First-principles data

Crystal  Space group  System  Method  Remark  Result
Ba-Ir-Ni-Cu compound BaIrNiCu  R3m  -  mBEEF  -  volume 20.8 Å³ per atom
SiCO4  P1  -  DFT (PBEsol)  -  formation energy -1.89 eV per atom
Mg-Ni-Ga compound Mg4Ni2Ga3  C2/m  -  r2SCAN meta-GGA  -  states at the Fermi level 0.30 per eV per atom
CdNiF4  Cmmm  -  r2SCAN+U  -  mean Bader charge (Cd) 1.52 e; mean Bader charge (Ni) 1.51 e; mean Bader charge (F) -0.76 e
scandium zirconium antimonide (Sc2ZrSb3)  I4/mmm  -  r2SCAN+rVV10  metallic, and in good metals electrons carry most of the heat  bulk over shear modulus 1.77; longitudinal sound speed 4.86 km/s; transverse sound speed 2.75 km/s; mean sound speed 3.06 km/s; Debye temperature 312 K; minimum lattice thermal conductivity 0.68 W/(m K)
copper platinum selenide (CuPtSe4)  P2/m  -  r2SCAN meta-GGA  -  nearest neighbours (Cu–Se) 2.43 Å; nearest neighbours (Se–Se) 2.48 Å; nearest neighbours (Pt–Se) 2.52 Å
α-NaFeO2-type SrHfN2  R-3m  La-on-Sr substitution (La_Sr), optimal growth conditions for forming the defect  r2SCAN with HSE06 band edges  Its formation energy is below zero at every Fermi level, so either the crystal takes up this defect in bulk, or a competing phase that would limit it isn't listed  formation energy with Fermi level in mid gap -0.85 eV
Zr3Al4C6  R-3m  -  HSE06 + SOC  -  undoped conductivity over relaxation time (300 K) 130 ×10¹⁸ per Ω m s; undoped conductivity over relaxation time (600 K) 130 ×10¹⁸ per Ω m s; undoped conductivity over relaxation time (900 K) 130 ×10¹⁸ per Ω m s